DFT results

Within r²SCAN, tetragonal SbScSe in P4/nmm, No. 129 is found to have a L* value of 70, a CIELAB a* of -4, a CIELAB b* of 6 and a C* of 7.

Within r2SCAN+rVV10, cubic MgTe₂(100) on rhombohedral BaSiF₆(10-10) is found to have an ideal work of separation of 0.422 J/m², a shortest nearest-neighbour distance across the interface of 2.05 Å and an interface dipole (ID) of 0.737 eV.

trigonal AuGa₃Y₂ in P3m1, No. 156 was studied in r²SCAN, where its absorptive part of the interband relative permittivity at 0.5 eV equals 10, its absorptive part of the interband relative permittivity at 0.75 eV equals 15, its absorptive part of the interband relative permittivity at 1 eV equals 22, its absorptive part of the interband relative permittivity at 1.25 eV equals 35, its absorptive part of the interband relative permittivity at 1.5 eV equals 29 and its absorptive part of the interband relative permittivity at 2 eV equals 33.

Within PBEsol, tetragonal LiN₂OZr₂ in I4/mmm, No. 139 is found to have a 300 K nanowire resistivity for a square cross section 8 nm on a side of 30.9 μΩ·cm.

Within r²SCAN, monoclinic Au₁₁GaLa in C2/m, No. 12 is found to have a L* value of 82, a CIELAB a* of 0.00, a CIELAB b* of 10 and a C* of 10.

O vacancy in Li4GeO4 in Cmcm (site 8f at 0 0.2 0.51) was studied in r2SCAN with HSE06 band edges (remark: further charges may be stable), where its emission bandwidth at 300 K for electron capture by a center of charge +1 equals 0.75 eV.

trigonal Ac₄F₈Hf₃Ni₄Sn₄ in P-3m1, No. 164 was studied in HSE06, where its magnetic moment equals 0.0 μB/atom.

Within r2SCAN shifted to the HSE06 gap, orthorhombic InMg₂N₄Sb in Pmn2₁, No. 31 is found to have a refractive index along the a axis at 589 nm of 2.46, a refractive index for 589 nm light polarised parallel to the b-axis of 2.41 and a refractive index n in the crystallographic c direction at λ = 589 nm of 2.48.